First-principles data

melt-quenched amorphous C66Si34 (ρ = 2.610 g/cm³) by r2SCAN+rVV10 (remark: a learned potential made the glass; this method failed its lab check; its conductivities tend to be low) => Allen-Feldman thermal conductivity at 100 K 0.453 W m-1 K-1, Allen-Feldman thermal conductivity at 150 K 0.720 W m-1 K-1, Allen-Feldman thermal conductivity at 200 K 0.913 W m-1 K-1, Allen-Feldman thermal conductivity at 250 K 1.05 W m-1 K-1, Allen-Feldman thermal conductivity at 400 K 1.26 W m-1 K-1, Allen-Feldman thermal conductivity at 500 K 1.32 W m-1 K-1
melt-quenched amorphous 73.9In2O3-26.1MgO (mol%) by r2SCAN+rVV10 (remark: a learned potential made the glass; this method failed its lab check; its conductivities tend to be low) => Allen-Feldman thermal conductivity at 100 K 0.421 W m-1 K-1, Allen-Feldman thermal conductivity at 150 K 0.558 W m-1 K-1, Allen-Feldman thermal conductivity at 200 K 0.655 W m-1 K-1, Allen-Feldman thermal conductivity at 250 K 0.721 W m-1 K-1, Allen-Feldman thermal conductivity at 400 K 0.821 W m-1 K-1, Allen-Feldman thermal conductivity at 500 K 0.850 W m-1 K-1
melt-quenched amorphous Sb13Ge5Te76S6 by r2SCAN+rVV10 (remark: a learned potential made the glass; this method failed its lab check; its conductivities tend to be low) => Allen-Feldman thermal conductivity at 100 K 0.138 W m-1 K-1, Allen-Feldman thermal conductivity at 150 K 0.142 W m-1 K-1, Allen-Feldman thermal conductivity at 200 K 0.144 W m-1 K-1, Allen-Feldman thermal conductivity at 250 K 0.145 W m-1 K-1, Allen-Feldman thermal conductivity at 400 K 0.146 W m-1 K-1, Allen-Feldman thermal conductivity at 500 K 0.146 W m-1 K-1
melt-quenched amorphous Hf0.51La0.37Zr0.12O0.797N0.679 by r2SCAN+rVV10 (remark: a learned potential made the glass; this method failed its lab check; its conductivities tend to be low) => Allen-Feldman thermal conductivity at 600 K 0.848 W m-1 K-1
amorphous Al76Hf12Si12 oxide by r2SCAN+rVV10 (remark: a learned potential made the glass; this method failed its lab check; its conductivities tend to be low) => Allen-Feldman thermal conductivity at 600 K 1.51 W m-1 K-1
melt-quenched amorphous 40.8In2O3-32.4GeO2-26.8MgO (mol%) by r2SCAN+rVV10 (remark: a learned potential made the glass; this method failed its lab check; its conductivities tend to be low) => Allen-Feldman thermal conductivity at 100 K 0.411 W m-1 K-1, Allen-Feldman thermal conductivity at 150 K 0.544 W m-1 K-1, Allen-Feldman thermal conductivity at 200 K 0.635 W m-1 K-1, Allen-Feldman thermal conductivity at 250 K 0.697 W m-1 K-1, Allen-Feldman thermal conductivity at 400 K 0.791 W m-1 K-1, Allen-Feldman thermal conductivity at 500 K 0.819 W m-1 K-1
melt-quenched amorphous 74HfO2-26SrO (mol%) by r2SCAN+rVV10 (remark: a learned potential made the glass; this method failed its lab check; its conductivities tend to be low) => Allen-Feldman thermal conductivity at 600 K 0.845 W m-1 K-1
melt-quenched amorphous 54SnO2-26HfO2-12SiO2-8WO3 (mol%) by r2SCAN+rVV10 (remark: a learned potential made the glass; this method failed its lab check; its conductivities tend to be low) => Allen-Feldman thermal conductivity at 100 K 0.362 W m-1 K-1, Allen-Feldman thermal conductivity at 150 K 0.483 W m-1 K-1, Allen-Feldman thermal conductivity at 200 K 0.569 W m-1 K-1, Allen-Feldman thermal conductivity at 250 K 0.630 W m-1 K-1, Allen-Feldman thermal conductivity at 400 K 0.730 W m-1 K-1, Allen-Feldman thermal conductivity at 500 K 0.762 W m-1 K-1
melt-quenched amorphous 71.4SiO2-19B2O3-9.5ZrO2 (mol%) by r2SCAN+rVV10 (remark: a learned potential made the glass; this method failed its lab check; its conductivities tend to be low) => Allen-Feldman thermal conductivity at 100 K 0.364 W m-1 K-1, Allen-Feldman thermal conductivity at 150 K 0.486 W m-1 K-1, Allen-Feldman thermal conductivity at 200 K 0.573 W m-1 K-1, Allen-Feldman thermal conductivity at 250 K 0.638 W m-1 K-1, Allen-Feldman thermal conductivity at 400 K 0.761 W m-1 K-1, Allen-Feldman thermal conductivity at 500 K 0.810 W m-1 K-1
melt-quenched amorphous As26Se69S5 by r2SCAN+rVV10 (remark: a learned potential made the glass; this method failed its lab check; its conductivities tend to be low) => Allen-Feldman thermal conductivity at 100 K 0.129 W m-1 K-1, Allen-Feldman thermal conductivity at 150 K 0.137 W m-1 K-1, Allen-Feldman thermal conductivity at 200 K 0.140 W m-1 K-1, Allen-Feldman thermal conductivity at 250 K 0.141 W m-1 K-1, Allen-Feldman thermal conductivity at 400 K 0.143 W m-1 K-1, Allen-Feldman thermal conductivity at 500 K 0.143 W m-1 K-1
melt-quenched amorphous 75ZrO2-25Nb2O5 (mol%) by r2SCAN+rVV10 (remark: a learned potential made the glass; this method failed its lab check; its conductivities tend to be low) => Allen-Feldman thermal conductivity at 100 K 0.463 W m-1 K-1, Allen-Feldman thermal conductivity at 150 K 0.656 W m-1 K-1, Allen-Feldman thermal conductivity at 200 K 0.794 W m-1 K-1, Allen-Feldman thermal conductivity at 250 K 0.892 W m-1 K-1, Allen-Feldman thermal conductivity at 400 K 1.05 W m-1 K-1, Allen-Feldman thermal conductivity at 500 K 1.10 W m-1 K-1
melt-quenched amorphous 67.5TiO2-32.5Al2O3 (mol%) by r2SCAN+rVV10 (remark: a learned potential made the glass; this method failed its lab check; its conductivities tend to be low) => Allen-Feldman thermal conductivity at 600 K 1.65 W m-1 K-1